[r2SCAN+rVV10] amorphous Zr63Hf37 oxide (remark: a learned potential made the glass): volumetric mass density = 7.016 g cm⁻³, modulus of elasticity in tension = 141.925 GPa, mean coordination of the cations = 6.555, average bond length = 2.127 Å, E_form = -3.681 eV atom⁻¹
[r²SCAN] Cr2ScZn (P4mm, tetragonal): ρ_calc = 5.63 g cm⁻³, signed distance to the hull of all other phases (positive above) = 95 meV atom⁻¹, cohesive energy per atom = 3.23 eV atom⁻¹, total DOS at the Fermi energy = 0.41 per eV per atom
[r²SCAN] Al2B2O7Sr (P-6, hexagonal): ρ_calc = 2.73 g cm⁻³, signed distance to the hull of all other phases (positive above) = 24 meV atom⁻¹, cohesive energy per atom = 6.50 eV atom⁻¹
[r2SCAN+U] BiLu3Mo2O12 (P2/c, monoclinic): ρ_calc = 8.39 g cm⁻³, signed distance to the hull of all other phases (positive above) = 18 meV atom⁻¹
[r²SCAN] Ca4Y2Mn3Al9 (P-3m1): ρ_calc = 3.29 g cm⁻³, signed distance to the hull of all other phases (positive above) = 46 meV atom⁻¹, cohesive energy per atom = 3.59 eV atom⁻¹, total DOS at the Fermi energy = 0.53 per eV per atom
[r2SCAN+rVV10] amorphous Ge46S54 (remark: a learned potential made the glass): density d = 3.47 g cm⁻³
[HSE06] InGaB2P4 (P1): ρ_calc = 4.117 g cm⁻³, mean NN distance = 2.135 Å, lattice constant a = 7.310 Å, b = 7.311 Å, unit-cell edge length c = 7.896 Å
[r2SCAN+rVV10] Pd2Se3Sn (P-3m1, trigonal): ρ_calc = 7.57 g cm⁻³, signed distance to the hull of all other phases (positive above) = 42 meV atom⁻¹, cohesive energy per atom = 3.80 eV atom⁻¹, total DOS at the Fermi energy = 0.71 per eV per atom
[r2SCAN+rVV10] BeTe (P42/mnm, tetragonal): ρ_calc = 4.80 g cm⁻³, signed distance to the hull of all other phases (positive above) = 76 meV atom⁻¹, cohesive energy per atom = 3.57 eV atom⁻¹; vs measured: BeTe (F-43m): density = 5.09 g/cm³, cohesive energy = 661 kJ/mol (heats of formation)
[r2SCAN+rVV10] a-Ge0.37Se0.13S0.5 (remark: a learned potential made the glass): density d = 3.29 g cm⁻³
[r2SCAN+rVV10] AgBi8Cu7O8S6Se2 (Pm, monoclinic): ρ_calc = 8.49 g cm⁻³, signed distance to the hull of all other phases (positive above) = 12 meV atom⁻¹, cohesive energy per atom = 3.88 eV atom⁻¹
[r²SCAN] HfMn4Nb (R3m, rhombohedral): ρ_calc = 8.86 g cm⁻³, signed distance to the hull of all other phases (positive above) = 49 meV atom⁻¹, cohesive energy per atom = 4.36 eV atom⁻¹, total DOS at the Fermi energy = 0.65 per eV per atom
[r²SCAN] Pd4Ag3Bi (I4/mmm) (remark: elastically unstable): ρ_calc = 11.7 g cm⁻³
[r²SCAN] FeSi2Ta (Pbam, orthorhombic): ρ_calc = 9.40 g cm⁻³, signed distance to the hull of all other phases (positive above) = 28 meV atom⁻¹, cohesive energy per atom = 5.92 eV atom⁻¹, total DOS at the Fermi energy = 0.47 per eV per atom
[r²SCAN] Ag12Au17 (I-43m): ρ_calc = 14.96 g cm⁻³, signed distance to the hull of all other phases (positive above) = 94 meV atom⁻¹, cohesive energy per atom = 3.15 eV atom⁻¹, total DOS at the Fermi energy = 0.24 per eV per atom
[r2SCAN+rVV10] a-HfLuOxNy (Hf:Lu = 68:32, O:N = 50:50) (remark: a learned potential made the glass): density d = 9.76 g cm⁻³
[r2SCAN+rVV10] a-Si0.33Se0.67 (remark: a learned potential made the glass): density d = 3.25 g cm⁻³
[r²SCAN] Ca3Rh4Sn12Ti (P42/mcm, tetragonal): ρ_calc = 7.20 g cm⁻³, signed distance to the hull of all other phases (positive above) = 53 meV atom⁻¹, cohesive energy per atom = 4.08 eV atom⁻¹, total DOS at the Fermi energy = 0.33 per eV per atom
[r²SCAN] K6AlO3 (C2/m): ρ_calc = 1.24 g cm⁻³, signed distance to the hull of all other phases (positive above) = 66 meV atom⁻¹, cohesive energy per atom = 3.18 eV atom⁻¹, total DOS at the Fermi energy = 0.29 per eV per atom
[r2SCAN+rVV10] a-Ge0.3As0.11Se0.52S0.07 (remark: a learned potential made the glass): volumetric mass density = 4.208 g cm⁻³, modulus of elasticity in tension = 19.834 GPa, average coordination number Z = 2.689, average bond length = 2.384 Å, E_form = -0.171 eV atom⁻¹
[r²SCAN] Fe0.68Ta0.18P0.14 amorphous alloy (remark: a learned potential made the glass): volumetric mass density = 9.680 g cm⁻³, average coordination number Z = 12.375, average bond length = 2.640 Å, E_form = -0.075 eV atom⁻¹
[r²SCAN] Ba8CaO24Sr3W4 (P-1, triclinic): ρ_calc = 6.71 g cm⁻³
[r2SCAN+rVV10] Bi2GaSnTe6 (P-1, triclinic): ρ_calc = 6.74 g cm⁻³, signed distance to the hull of all other phases (positive above) = 41 meV atom⁻¹, cohesive energy per atom = 2.91 eV atom⁻¹
[r2SCAN+rVV10] amorphous Si50Ba39La11 oxide (remark: a learned potential made the glass): volumetric mass density = 4.341 g cm⁻³, modulus of elasticity in tension = 54.216 GPa, mean coordination of the cations = 5.771, average bond length = 2.355 Å, E_form = -3.254 eV atom⁻¹